DFT results

Compound	Symmetry	Functional	Result
AsPN2Cl4	Cm	PET-MAD-S 1.6+D3(BJ) (machine-learned potential)	volume of the conventional unit cell (Z = 2) 375.6 Å³
V2Pd6Au	C2/m, No. 12	DFT-r2SCAN	conventional cell volume 268.6 Å³; number of atoms in the cell 18
Fe2Mo	P63/mmc, No. 194	EAM (force field)	cell volume (12 atoms) 157.7 Å³; volume per atom 13.14 Å³
K2CO3	P63/mmc	DFT-r2SCAN	unit cell volume 194.9 Å³; number of formula units Z 2